| Crystal | Symmetry | System | Method | Remark | Surface ionization energy [eV] |
|---|---|---|---|---|---|
| Zn6S5Se | C2 | (100) surface, d_slab = 17.2 Å | TM | - | 5.95 |
| caesium tribromide | Pnma | (001) surface, d_slab = 14.3 Å | r²SCAN | - | 6.68 |
| Bi2S6O21 | P-1 | (100) surface, top layer 2 O (out of SO2), then O (out of SO), O, S (out of SO), S (out of SO2) and 2 O, from the bulk band edges | r²SCAN | - | 8.82 |
| ordered Sr0.5Ca1.5Sn | Pmc21 | (011) surface, top layer SrSn, then Ca, from the bulk band edges | HSE | - | 3.17 |
| MgBeS2 | I-42d | (110) surface, ending in S over MgBe, from the bulk band edges | HSE | - | 6.92 |
| Cu6TaNbS8 | P-4m2 | (100) surface, top layer half a plane of Cu2S2, then CuTaS2, Cu2S2 and CuNbS2, from the bulk band edges | r²SCAN | - | 4.96 |
| MgZn7O8 | Cm | (001) surface, ending in Zn2O2 over Zn2O2 and Zn2O2, from the bulk band edges | r²SCAN | - | 6.33 |
| ordered ZnSe0.8S0.2 | I-4 | (120) surface | r2SCAN+rVV10 | - | 6.02 |
| delafossite AgScO2 | - | (01-12) surface | r²SCAN | - | 5.43 |
| Ba2SmNbO6 | Fm-3m | (100) surface, ending in O over 2 Ba, from the bulk band edges | HSE | 4f levels left out | 5.10 |
| Mg2CdSe3 | Cc | (010) surface, d_slab = 12.7 Å | r²SCAN | - | 6.44 |
| CrAsO4 | Pnma | (010) surface, ending in half a plane of Cr over O, from the bulk band edges | r2SCAN+U | - | 5.94 |